GGA-PBE predicts that AlVS4 (Cmmm) has a cell volume V (12 atoms) of 220.9 Å³.
PET-OMAD-S (machine-learned potential) predicts that SnCrO5 (Pm) has a cell volume V (Z = 1) of 85.98 Å³.
r2SCAN+U predicts that Sr4Fe3MoO12 (Im-3m) has a cell volume V (40 atoms) of 482.8 Å³ and a volume per atom of 12.07 Å³.
r2SCAN+U predicts that GaMoO3 (R3m) has a cell volume V (hexagonal axes) of 167.8 Å³, a number of atoms in the cell of 15 and a volume per atom of 11.19 Å³.
r²SCAN predicts that RbTlCr2O8 (P-3) has a cell volume V (Z = 1) of 197.3 Å³.
PET-OMAD-S (machine-learned potential) predicts that ZrScB4 (P6/mmm) has a cell volume V of 59.70 Å³ and a number of formula units Z of 1.
r²SCAN gives LiThMnGe2 (P42/mmc) a cell volume V (Z = 2) of 188.5 Å³ and a volume per atom of 18.85 Å³.
DFT-LDA predicts that CsSnSb (P3m1) has a cell volume V of 115.4 Å³ and a number of formula units Z of 1.